r2SCAN+rVV10 shifted to the HSE06 gap gives Ag2CeFr2Te4 (C2/m) a computed onset energy in excess of the band gap Eg of 0.36 eV, an optical absorption edge at 10 μm⁻¹ (direct transitions only) of 1.64 eV, a direct optical absorption coefficient α at λ = 589 nm of 23 per μm and a photovoltaic efficiency limit of a 0.5 μm film from direct optical transitions of 16.8 %.